Simulation summary

crystal, space group, system, method, remark, result
Sr2Pt4GaGe3, P-4m2, -, r2SCAN, -, shear modulus 24.3 GPa; modulus of elasticity 67.9 GPa; ν 0.40; crystal density 10.5 g/cm^3; hydrostatic bulk modulus 109 GPa; A^U 3.3
Ta₅Mo₄, #139, "(100) surface plane, 9.6-Å-thick slab", HSE06, -, density of states within about 0.2 eV of the Fermi energy 0.635 states/eV per atom
BaSrRhP, #38, -, r2SCAN+rVV10, -, "Pugh ratio (K/G) 2.72; longitudinal speed of sound 3.71 km/s; shear wave velocity 1.84 km/s; mean acoustic wave velocity 2.07 km/s; Debye temperature (Θ_D) 206 K; κ_ph,min 0.46 W/m-K"
Ba₄N₂HBr, #166, "(112̄0) surface plane, 4.0-Å-thick slab", r2SCAN+D3(BJ)-ATM, -, calculated VBM–CBM gap 1.27 eV
calcium tantalum oxynitride (CaTaO₂N), #26, -, PBE, -, cell parameter a 7.842 Å; unit cell dimension b 5.596 Å; unit-cell edge length c 5.714 Å
CaBe₁₃, #226, "(111) surface plane, outermost layer half a plane of Ca, subsurface 3 Be", r2SCAN, -, electron work function 3.77 eV
BaSr₂PbBr₈, #47, -, r2SCAN+rVV10, -, E_hull 33 meV/atom; cohesive energy E_c 3.84 eV per atom; crystal density 4.71 g/cm^3; formation energy E_f calculated with spin–orbit coupling (SOC) -2.055 eV per atom
KSmHP₃O₁₀, #2, -, r2SCAN, -, bulk elastic modulus 42 GPa
Na₄CdU₃N₈, #166, "substitutional oxygen on the nitrogen site, 18h position, fractional coordinates 0.15, 0.85, 0.1", HSE06, -, E(+/0) - E_VBM 1.24 eV; E_CBM - E(+/0) 1.04 eV
In₃Ga₂As₅, #160, -, r2SCAN, -, lowest optical-branch frequency at the BZ center (negative for an imaginary mode) 34.92 cm^-1
La₃AuSnSe₇, #173, -, r2SCAN+rVV10, -, ΔE(VB1–VB2) 0.00 eV
BiZnF₆, #163, -, r2SCAN, "metallic, and in good metals electrons carry most of the heat", "Pugh ratio (K/G) 1.19; longitudinal speed of sound 3.16 km/s; shear wave velocity 1.99 km/s; mean acoustic wave velocity 2.19 km/s; Debye temperature (Θ_D) 268 K; κ_ph,min 0.67 W/m-K"